DFT-PBE run on cubic CaZrO3 (Pm-3m) finished: conventional cell volume = 70.76 Å³, number of atoms in the cell = 5, volume per atom = 14.15 Å³
PET-OMAD-S (machine-learned potential) run on LiCaAgAl (F-43m) finished: cell volume V (16 atoms) = 309.2 Å³, volume per atom = 19.33 Å³
r2SCAN+rVV10 run on Sm-211 (BaSm₂CuO₅) finished: unit cell volume (Z = 4) = 513.0 Å³
r2SCAN+U run on Cu2ScO4 (C2/c) finished: unit cell volume = 276.9 Å³, number of formula units Z = 4
DFT-PBE run on ZrTiSi4 (Amm2) finished: volume of the unit cell = 187.1 Å³, number of atoms in the cell = 12
PET-OMAD-S (machine-learned potential) run on lanthanum aluminum silicide (La₂AlSi) (Amm2) finished: volume of the conventional unit cell = 212.1 Å³, number of formula units Z = 2, volume per atom = 26.52 Å³
DFT-PBEsol run on rhenium vanadium boride (ReVB₂) (Amm2) finished: unit cell volume = 74.48 Å³, number of formula units Z = 2
DFT (LDA) run on titanium silicide (TiSi) (Cmmm) finished: conventional cell volume = 55.12 Å³, number of formula units Z = 2
PET-OMat-S (machine-learned potential) run on calcium hafnium hydride (CaHfH₆) (R3̄m) finished: cell volume V (hexagonal axes, Z = 3) = 185.1 Å³, volume per atom = 7.711 Å³
DFT (r2SCAN) run on strontium titanium tin oxide (Sr₂TiSnO₆) (P4/mmm) finished: volume of the unit cell = 127.2 Å³, number of atoms in the cell = 10, volume per atom = 12.72 Å³
DFT-PBEsol run on chromium tantalum niobium boride (CrTa₄NbB₆) (P2/m) finished: unit cell volume (12 atoms) = 136.6 Å³
SevenNet-0 (machine-learned potential) run on Ba₂C₂Cl (C2/c) finished: unit-cell volume = 569.8 Å³, number of atoms in the cell = 20